First-principles data

Q: What does DFT (r2SCAN) give for Al₈Ta₆O₂₇F [P1]?
A: The mean Bader charge (Al) is 2.60 e, the mean Bader charge (Ta) is 3.07 e, the mean Bader charge (O) is -1.42 e and the mean Bader charge (F) is -0.93 e.

Task: estimate the r2SCAN+rVV10 result for LaAuSnTe₃ [P2₁/m].
Answer: mean Bader charge (La) 1.69 e, mean Bader charge (Au) -0.32 e, mean Bader charge (Sn) 0.78 e and mean Bader charge (Te) -0.72 e

Q: What does DFT (r2SCAN) give for Y₃TeO₇ [Cmcm]?
A: The mean Bader charge (Y) is 2.26 e, the mean Bader charge (Te) is 2.86 e and the mean Bader charge (O) is -1.38 e.

Task: estimate the DFT (r2SCAN) result for MgHfNiIr [F-43m].
Answer: mean Bader charge (Mg) 1.60 e, mean Bader charge (Hf) 1.65 e, mean Bader charge (Ni) -0.86 e and mean Bader charge (Ir) -2.39 e

Task: estimate the DFT (r2SCAN) result for Rb₂Zn₃F₈ [C2/m].
Answer: mean Bader charge (Rb) 0.92 e, mean Bader charge (Zn) 1.50 e and mean Bader charge (F) -0.79 e

Task: estimate the DFT (r2SCAN) result for NbMoFe₄ [F-43m].
Answer: mean Bader charge (Nb) 1.01 e, mean Bader charge (Mo) 0.11 e and mean Bader charge (Fe) -0.28 e

Task: estimate the DFT (r2SCAN) result for FePd₅Se [P4/mmm].
Answer: mean Bader charge (Fe) 0.87 e, mean Bader charge (Pd) -0.14 e and mean Bader charge (Se) -0.19 e

Q: What does DFT (r2SCAN) give for MgAlCrS₄ [Imma]?
A: The mean Bader charge (Mg) is 1.67 e, the mean Bader charge (Al) is 2.37 e, the mean Bader charge (Cr) is 1.44 e and the mean Bader charge (S) is -1.37 e.

Task: estimate the DFT (r2SCAN) result for ZnSeO4 [I-4].
Answer: mean Bader charge (Zn) 1.42 e, mean Bader charge (Se) 3.00 e and mean Bader charge (O) -1.11 e

Q: What does r2SCAN+rVV10 give for C₃H₆AuIN₂S [P2₁/c]?
A: The mean Bader charge (Au) is 0.03 e, the mean Bader charge (C) is 0.54 e, the mean Bader charge (N) is -1.27 e, the mean Bader charge (H) is 0.20 e, the mean Bader charge (S) is 0.02 e and the mean Bader charge (I) is -0.31 e.

Task: estimate the r2SCAN+rVV10 result for C₁₁H₁₁BrS₃Si [P-1].
Answer: mean Bader charge (Si) 2.94 e, mean Bader charge (C) -0.39 e, mean Bader charge (H) 0.04 e, mean Bader charge (S) 0.32 e and mean Bader charge (Br) -0.07 e

Task: estimate the DFT (r2SCAN) result for LaPtSiN [P4/nmm].
Answer: mean Bader charge (La) 1.76 e, mean Bader charge (Pt) -1.33 e, mean Bader charge (Si) 1.66 e and mean Bader charge (N) -2.09 e